| compound | space group | case | theory | remark | result |
|---|---|---|---|---|---|
| Ni6InGaN | P4/nmm | - | LAK | doubtful: it includes the strain energy of another functional's geometry | energy relative to the F-43m order -19.68 meV/atom |
| triclinic calcium silver fluoride (CaAg₆F₁₂) | No. 1 | - | r2SCAN meta-GGA | - | formation energy -1.72 eV per atom |
| 2H-tungsten diselenide | - | Si at the Se position (SiSe) | HSE06 hybrid DFT | - | transition level above valence band (0/-1) 0.67 eV; transition level below conduction band (0/-1) 0.85 eV; transition level above valence band (-1/-2) 1.43 eV; transition level below conduction band (-1/-2) 0.09 eV |
| monoclinic scandium gallium aluminum oxide (ScGa₂AlO₆) | No. 15 | - | r2SCAN meta-GGA | - | rms displacement along one axis at 0 K (Sc) 0.041 Å; rms displacement along one axis at 0 K (Ga) 0.036 Å; rms displacement along one axis at 0 K (Al) 0.044 Å; rms displacement along one axis at 0 K (O) 0.052 Å |